Task: estimate the r²SCAN result for BaSb in P-62m.
Answer: volume of the conventional unit cell 524.3 Å³ and number of atoms in the cell 12

Q: What does PET-MAD-S 1.6 (machine-learned potential) give for copper zinc tin selenide in I-42m?
A: The volume of the conventional unit cell is 370.9 Å³ and the number of formula units Z is 2.